Simulation summary

1. AlN2Y in P3m1: mBJ direction-averaged hole mass m_h (harmonic mean) 2.314 m_0